1. ordered Ca0.8Sr0.2O (I4/m): AM05 conventional cell volume 287.5 Å³, number of atoms in the cell 20
2. LiMn3Fe2O8 (R3m): SevenNet-l3i5 (machine-learned potential) conventional cell volume (hexagonal axes) 464.7 Å³, number of formula units Z 3, volume per atom 11.07 Å³
3. SrWON2 (Cc): rev-vdW-DF2 conventional cell volume 258.2 Å³, number of atoms in the cell 20
4. TaSnSe4 (C2/m): HSE06+D3(BJ) conventional cell volume (12 atoms) 278.2 Å³
5. HfNb3C4 (Pmmn): PBEsol conventional cell volume 180.1 Å³, number of atoms in the cell 16, volume per atom 11.26 Å³
6. PdTiF6 (Fm-3m): r²SCAN conventional cell volume (32 atoms) 520.6 Å³
7. ZrSi2 (P6222): MS-B86bl conventional cell volume (9 atoms) 149.4 Å³
8. In3GaP3Sb (Amm2): LDA conventional cell volume 407.4 Å³, number of atoms in the cell 16